Compound & Symmetry & System & Functional & Remark & Result \\
\hline
AlPt$_{2}$Y & P6$_{3}$/mmc, #194 & - & r2SCAN & - & number of 4d electrons per yttrium atom in filled states 2.0; occupied Y 4d band centre relative to E$_{F}$ -2.91 eV; number of 5d electrons per platinum atom in filled states 9.0; occupied Pt 5d band centre relative to E$_{F}$ -3.57 eV; number of 3p electrons per aluminum atom in filled states 2.1; occupied Al 3p band centre relative to E$_{F}$ -3.67 eV \\
LaFeSi2 & Cmcm & - & r2SCAN & - & La phonon band center 118 1/cm; Fe phonon band center 193 1/cm; Si phonon band center 268 1/cm \\
Zn$_{3}$Te$_{2}$Cl$_{2}$ & I2$_{1}$3, #199 & - & r2SCAN & - & m$_{e}$* 0.21 m_0 \\
CaBi2O4 & C2/m & F on O's site, site 4i at 0.37 0 0.04, in the growth that favours it most & r2SCAN with HSE06 band edges & further charges may be stable & formation energy at the VBM for charge state +1 -1.63 eV; formation energy at the VBM for charge state -1 4.29 eV \\
AgPt$_{5}$Fe$_{4}$ & P4/mmm, #123 & - & r2SCAN & - & principal EFG component V$_{zz}$ at the Ag site -2.00 ×10²¹ V/m²; asymmetry parameter of the electric field gradient at Ag 0.00 \\
V$_{3}$P$_{2}$O$_{8}$ & P2$_{1}$/c, #14 & - & r2SCAN+U & - & elastic modulus c$_{11}$ 196 GPa; elastic modulus c$_{12}$ 84.1 GPa; elastic modulus c$_{13}$ 83.1 GPa; elastic modulus c$_{22}$ 98.5 GPa; elastic modulus c$_{23}$ 26.4 GPa; elastic modulus c$_{33}$ 81.0 GPa \\
CsAu(SO4)2 & P21/c & - & r2SCAN & - & hole effective mass at 3 degrees from the crystallographic c direction 4.7 m_0; hole eff. mass (b direction) 14 m_0; m$_{h}$* (3° from a*) 44 m_0 \\
Bi$_{3}$Sn$_{3}$La$_{8}$ & C2, #5 & - & r2SCAN+rVV10 & - & compression modulus 52 GPa \\